Simulation summary

the (20-1) Hf2CuSi2 surface (C2/m) was studied in r2SCAN meta-GGA, where its surface energy σ equals 1.88 J/m^2.
CaYMgAg (P4mm) was studied in r2SCAN meta-GGA, where its magnesium electric field gradient (Vzz) equals 0.33 ×10²¹ V/m², its Mg-site field-gradient asymmetry parameter equals 0.00, its Mg NQCC (absolute value) equals 1.58 MHz, its frequency of the uppermost Mg NQR line equals 0.474 MHz, its silver electric field gradient (Vzz) equals -2.97 ×10²¹ V/m² and its Ag-site field-gradient asymmetry parameter equals 0.00.
Within r²SCAN with HSE06 band edges, a W atom occupying a Sb lattice site (W_Sb) in K2AgSb3O9 (Pn-3) (remark: further charges may be stable) is found to have a FWHM at room temperature of the luminescence from hole capture by a centre of charge 0 of 0.61 eV.
YPSe3S (P-1) was studied in HSE06 hybrid DFT, where its theoretical band gap of the monolayer equals 2.66 eV.
L12 FePd3 ([110] axis strained uniaxially by -1.6%) was studied in PBEsol+DMFT, where its maximum dynamically screened moment of a d shell in the paramagnetic state equals 2.971 μ_B and its largest instantaneous d-electron local moment equals 3.081 μ_B.
ZrTiNi2Ge4 (P4mm) (under 15 GPa pressure) was studied in r²SCAN+rVV10, where its theoretical electronic band gap equals 0.00 eV.
Within optB88-vdW, Sr2LaYO8 (Cm) is found to have a density of states within about 0.4 eV of the Fermi energy of 0.942 states/eV per atom.
Within r2SCAN meta-GGA, Ca6GaAl (I4/mmm) is found to have an average net Bader charge per Ca atom of 0.71 e, an average net Bader charge per Ga atom of -2.08 e and an average net Bader charge per Al atom of -2.17 e.
Within GW (G0W0@r²SCAN), a free-standing 2D crystal of Al2B4N5P (R3) (2-layer stack) is found to have a theoretical minimum direct energy gap of 2.836 eV.
Ag2Al2Te3Se (C2) was studied in r2SCAN meta-GGA, where its slope of Eg(T) at room temperature equals -0.26 meV/K, its band gap ZPR equals -58 meV, its total bandgap shift (zero-point + thermal) at room temperature equals -104 meV, its change in band gap from 0 to 300 K equals -46 meV and its mean ε∞ equals 7.30.
Eu2STe (Pmc21) was studied in DFT (PBEsol), where its ΔHf equals -1.79 eV per atom.
Ir4AgCu (Amm2) ([010] axis strained uniaxially by -2.4%) was studied in r2SCAN meta-GGA, where its volume per atom equals 14.2 A^3/atom.
Within MACE-MPA-0 (machine-learned potential), Co4Sb4Te3S (P1) is found to have a Hill shear modulus of 57.31 GPa, an aggregate Young's modulus Y (VRH) of 145.1 GPa, a Γ-point frequency of the computational cell's topmost phonon branch of 267.3 cm⁻¹, a ΔE_mix vs. P21/c CoSbS and P21/c CoSbTe of 43.54 meV atom⁻¹, a νH of 0.266 and a polycrystalline longitudinal elastic wave velocity vl of 4.799 km s⁻¹.
Within HSE06 hybrid DFT, Ti2Rh (I4/mmm) (-0.5% equibiaxial strain in (100)) is found to have a lowest zone-center optical phonon frequency (negative if imaginary) of 179.9 cm⁻¹.
SnGaGeOx glass (Sn:Ga:Ge = 73:18:9) was studied in r²SCAN with HSE06's shift (remark: a learned potential made the glass), where its n (λ = 633 nm) equals 2.046.
NaZn2(HPO4)(PO4) (P-1) was studied in the Bethe-Salpeter equation (on r²SCAN's bands), where its Eb^BSE (lowest singlet exciton) equals 1.047 eV, its singlet–triplet energy gap ΔEST equals 225.8 meV, its f_osc (first bright exciton, optimal polarization) equals 0.4 per nm³, its total oscillator strength of the lowest bright exciton equals 0.13 per nm³, its offset above S1 of the lowest singlet exciton that is not optically dark equals 112 meV and its energy of the first bright exciton relative to the lowest singlet exciton equals 296 meV.